According to DFT (r2SCAN), AgCaAs (P-6m2) has a cell volume V of 202.9 Å³ and a number of formula units Z of 3.

At the DFT (PBEsol) level, Co3Ti (R-3m) shows a conventional cell volume (hexagonal axes, 36 atoms) of 404.2 Å³.

At the DFT (r2SCAN) level, AlTc2Ti3 (Fd-3m) shows a cell volume V of 1530 Å³, a number of formula units Z of 16 and a volume per atom of 15.94 Å³.

At the DFT (r2SCAN) level, Ir4MgBa2Ge4 (Cmcm) shows a volume of the unit cell of 920.9 Å³, a number of atoms in the cell of 44 and a volume per atom of 20.93 Å³.

According to PET-OMAD-S (machine-learned potential), Al4Cu2W3 (C2/m) has a unit cell volume of 255.3 Å³ and a number of atoms in the cell of 18.

According to r2SCAN+rVV10, ZrAg2Cs2S4 (P42/mcm) has a unit cell volume of 512.5 Å³, a number of formula units Z of 2 and a volume per atom of 28.47 Å³.

At the hybrid DFT (HSE06) level, Li3NbSe2Te2 (Cmm2) shows a conventional cell volume of 538.5 Å³ and a number of atoms in the cell of 16.

At the DFT (r2SCAN) level, scandium monocarbide (Pnma) shows a volume of the conventional unit cell (Z = 8) of 198.9 Å³.